Simulation summary

| Compound | Space group | System | Theory | Remark | Result |
|---|---|---|---|---|---|
| AcPdSbH | P3m1 | - | DFT-r2SCAN | - | average Bader charge of Ac 1.83 e; average Bader charge of Pd -0.66 e; average Bader charge of Sb -0.78 e; average Bader charge of H -0.39 e |
| RhSe | Cmcm | - | r2SCAN+rVV10 | - | Im ε_inter at ħω = 3 eV 12; Im ε_inter at ħω = 5 eV 5.1 |
| Y6RhSn2 | P-62m | - | DFT-r2SCAN | - | mean Y Bader volume 20.0 Å3; mean Rh Bader volume 41.2 Å3; mean Sn Bader volume 44.1 Å3 |
| Sr2RhPd3Ge4 | P-4m2 | - | DFT-r2SCAN | - | EFG V_zz (Sr) 1.00 ×10²¹ V/m²; asymmetry parameter of the electric field gradient at Sr 0.58; unsigned quadrupole coupling constant (QCC) of Sr 7.34 MHz; highest ν_NQR(Sr) 1.19 MHz; EFG V_zz (Rh) -1.91 ×10²¹ V/m²; asymmetry parameter of the electric field gradient at Rh 0.00 |
| (NO)(B2F7) | P1 | (10-1) facet | r2SCAN+rVV10 | perhaps lowered by a distortion | γ_surf 0.19 J/m^2 |
| In4VCl6 | P4/mnc | - | r2SCAN+U+rVV10 | - | net spin moment 0.00 μB per atom |
| SrIn | Fdd2 | (010) facet, outermost layer Sr, subsurface Sr and 2 In | DFT-r2SCAN | - | γ_surf 0.42 J/m^2 |
| Pb(SeH)I | P63mc | - | r2SCAN+rVV10 | - | number of 6s electrons per lead atom in filled states 2.0; normalized first moment of the occupied Pb 6s projected density of states about the VBM -7.02 eV; number of 6p electrons per lead atom in filled states 1.5; number of 1s electrons per hydrogen atom in filled states 0.6; normalized first moment of the occupied H 1s projected density of states about the VBM -4.72 eV; number of 4p electrons per selenium atom in filled states 4.5 |
| tetragonal AlInP2(112) [zincblende (110)]/monoclinic La2Si2O7(011) stack | - | - | r2SCAN+rVV10 | - | separation work 0.95 J/m^2; smallest cross-interface atomic separation 1.80 Å; interface dipole potential 2.72 eV |
| Tm2Ir2Cu | Immm | (001) facet | DFT-r2SCAN | - | γ_surf 1.62 J/m^2 |
| trirutile MgBi2O6 | - | (001)-plane biaxial strain: +1% | DFT-PBEsol | - | softest optical mode frequency at q = 0 (negative if unstable) 64.79 cm-1 |
| Cu2AgAl2 | P4/mbm | - | DFT-r2SCAN | elastically unstable | stiffness coefficient c11 109 GPa; stiffness coefficient c12 143 GPa; stiffness coefficient c13 93.9 GPa; stiffness coefficient c33 220 GPa; stiffness coefficient c44 70.0 GPa; stiffness coefficient c66 38.8 GPa |
| Zr2Ag2GeSiAs2 | P-4m2 | - | DFT-r2SCAN | - | wavelength at the reflectance minimum 450 nm; R at the reflectance dip 46 % |
| CsCl-type VTc(110) contact to trigonal TiS2(0001) | - | - | r2SCAN+rVV10 with HSE06 band edges | this method failed a lab check: a barrier's change between two metals on one substrate | barrier height Φ_Bn 0.239 eV; barrier height Φ_Bp 0.375 eV |
| Mg2HfSnN4 | P2/m | - | DFT-r2SCAN | - | stiffness coefficient c46 -38.3 GPa |
| Ni2VSe4 | P-42m | - | DFT-r2SCAN | - | magnetic transition temperature (MFA) 434 K; Weiss temperature θ_W 316 K; spin wave (SW) bandwidth W_SW 370 meV |